First-principles data

At the PET-OMAD-S (machine-learned potential) level, Li4SeS (P4/mmm) shows a mean linear thermal expansion coefficient at 300 K of 28.08 10⁻⁶/K, a mean Grüneisen parameter at 300 K of 1.454, a heat capacity at constant pressure at 300 K of 133.08 J/(mol K) and an entropy at 298.15 K of 137.16 J/(mol K).

At the PET-OMAD-S (machine-learned potential) level, Al1 Ba2 Ga1 H2 Si2 (Cm, #8) shows a mean linear thermal expansion coefficient at 300 K of 15.11 10⁻⁶/K, a mean Grüneisen parameter at 300 K of 1.363, a heat capacity at constant pressure at 300 K of 152.80 J/(mol K) and an entropy at 298.15 K of 208.40 J/(mol K).

At the PET-OMAD-S (machine-learned potential) level, Li2MgAg3 (P-3m1) shows a mean linear thermal expansion coefficient at 300 K of 29.12 10⁻⁶/K, a mean Grüneisen parameter at 300 K of 2.018, a heat capacity at constant pressure at 300 K of 143.88 J/(mol K) and an entropy at 298.15 K of 214.20 J/(mol K).

According to r2SCAN+rVV10, harmonic, at constant volume, Cl6 Cu1 In1 Rb2 (Fm-3m, #225) has a harmonic heat capacity at 298 K by r2SCAN of 241 J/(mol K).

At the a learned potential, quasi-harmonic to first order, at constant pressure, on a structure that the potential relaxed and DFT didn't level, Ca3 Ga5 Zn6 (Immm, #71) shows a heat capacity at constant pressure at 300 K by a learned potential of 347 J/(mol K).

At the PET-MAD, by thermodynamic integration level, Zr3Nb2Si4 (P41212) shows a melting point by a universal potential of 2491 K, a heat of fusion by a universal potential of 444.6 kJ/mol and a change of volume on melting by a universal potential of 7.2 %.

According to PBEsol, harmonic, BaAc2PtO5 (P4/mbm) (element: Ba) has a ratio of the lowest phonon gap's upper edge to its lower (1 if there is no gap) by PBEsol of 1.35, a zero-point energy by PBEsol of 45.2 meV per atom, a vibrational entropy at 298 K by PBEsol of 274.5 J/(mol K), a mean frequency of Ba's vibrations by PBEsol of 66 cm⁻¹, a mean force constant of Ba by PBEsol of 48 N/m and a root-mean-square displacement of Ba along one axis at 0 K by PBEsol of 0.0468 Å.

At the self-consistent phonons (a learned potential corrected by r2SCAN, on DFT's structure as the potential relaxed it when warm) level, Br1 La1 O2 Sr1 (Cmcm, #63) (temperature: 300) shows a vibrational free energy at 300 K by SCPH in a potential corrected to r2SCAN of -16.0 meV per atom and a vibrational entropy at 300 K by SCPH in a potential corrected to r2SCAN of 165.5 J/(mol K).